Compound & Symmetry & Theory & Result \\
\hline
YFeNiSi2 & I-4m2 & DFT (r2SCAN) & per-atom electron population of the occupied Y(4d) states 2.2; DOS-weighted average of E − EF over occupied Y 4d states -2.80 eV; per-atom electron population of the occupied Fe(3d) states 7.0; DOS-weighted average of E − EF over occupied Fe 3d states -2.06 eV; per-atom electron population of the occupied Ni(3d) states 8.9; DOS-weighted average of E − EF over occupied Ni 3d states -2.34 eV \\
CaCoIn4 & Pmma & DFT (r2SCAN) & per-atom electron population of the occupied Co(3d) states 8.0; DOS-weighted average of E − EF over occupied Co 3d states -1.36 eV; per-atom electron population of the occupied In(5s) states 1.2; DOS-weighted average of E − EF over occupied In 5s states -5.56 eV; per-atom electron population of the occupied In(5p) states 2.3; DOS-weighted average of E − EF over occupied In 5p states -3.10 eV \\
KAcSe4 & P4/nbm & r²SCAN+rVV10 & per-atom electron population of the occupied K(3p) states 6.0; K 3p-band center vs. VBM (occupied states) -13.73 eV; per-atom electron population of the occupied Ac(6d) states 1.9; per-atom electron population of the occupied Ac(5f) states 0.4; Ac 5f-band center vs. VBM (occupied states) -2.62 eV; per-atom electron population of the occupied Se(4p) states 4.4 \\
Sc4Ag3Au & P4/mmm & DFT (r2SCAN) & per-atom electron population of the occupied Sc(3d) states 1.9; DOS-weighted average of E − EF over occupied Sc 3d states -1.93 eV; per-atom electron population of the occupied Ag(4d) states 9.7; DOS-weighted average of E − EF over occupied Ag 4d states -5.34 eV; per-atom electron population of the occupied Au(5d) states 9.6; DOS-weighted average of E − EF over occupied Au 5d states -5.26 eV \\
Cs4Y3NpSe8 & R-3m & r²SCAN+rVV10 & per-atom electron population of the occupied Se(4p) states 4.9; Se 4p-band center vs. VBM (occupied states) -2.68 eV \\
Ba2V2O7 & P-1 & DFT (r2SCAN) & per-atom electron population of the occupied Ba(5p) states 5.9; Ba 5p-band center vs. VBM (occupied states) -9.94 eV; per-atom electron population of the occupied V(3d) states 2.9; V 3d-band center vs. VBM (occupied states) -2.86 eV; per-atom electron population of the occupied O(2p) states 4.9; O 2p-band center vs. VBM (occupied states) -1.77 eV \\
Hg3BeSe4 & I-42m & r²SCAN+rVV10 & per-atom electron population of the occupied Hg(5d) states 10; Hg 5d-band center vs. VBM (occupied states) -6.59 eV; per-atom electron population of the occupied Se(4p) states 4.8; Se 4p-band center vs. VBM (occupied states) -2.61 eV \\
HfGe & P6_3/mmc & DFT (r2SCAN) & per-atom electron population of the occupied Hf(5d) states 3.1; DOS-weighted average of E − EF over occupied Hf 5d states -2.95 eV; per-atom electron population of the occupied Ge(4s) states 1.3; DOS-weighted average of E − EF over occupied Ge 4s states -9.62 eV; per-atom electron population of the occupied Ge(4p) states 3.0; DOS-weighted average of E − EF over occupied Ge 4p states -3.55 eV \\
CaMgBi & I4/mmm & r²SCAN+rVV10 & per-atom electron population of the occupied Bi(6s) states 1.8; DOS-weighted average of E − EF over occupied Bi 6s states -11.20 eV; per-atom electron population of the occupied Bi(6p) states 4.9; DOS-weighted average of E − EF over occupied Bi 6p states -2.63 eV \\
CaNi6Sn6 & Immm & DFT (r2SCAN) & per-atom electron population of the occupied Ni(3d) states 9.0; DOS-weighted average of E − EF over occupied Ni 3d states -1.90 eV; per-atom electron population of the occupied Sn(5s) states 1.5; DOS-weighted average of E − EF over occupied Sn 5s states -7.91 eV; per-atom electron population of the occupied Sn(5p) states 2.9; DOS-weighted average of E − EF over occupied Sn 5p states -3.81 eV \\
Hf6RuN & P-1 & DFT (r2SCAN) & per-atom electron population of the occupied Hf(5d) states 2.9; DOS-weighted average of E − EF over occupied Hf 5d states -1.97 eV; per-atom electron population of the occupied Ru(4d) states 7.3; DOS-weighted average of E − EF over occupied Ru 4d states -2.67 eV; per-atom electron population of the occupied N(2p) states 4.1; DOS-weighted average of E − EF over occupied N 2p states -5.18 eV \\
LiSc2SnO & P4/mmm & DFT (r2SCAN) & per-atom electron population of the occupied Sc(3d) states 1.8; DOS-weighted average of E − EF over occupied Sc 3d states -2.85 eV; per-atom electron population of the occupied Sn(5s) states 1.4; DOS-weighted average of E − EF over occupied Sn 5s states -8.34 eV; per-atom electron population of the occupied Sn(5p) states 3.6; DOS-weighted average of E − EF over occupied Sn 5p states -2.80 eV \\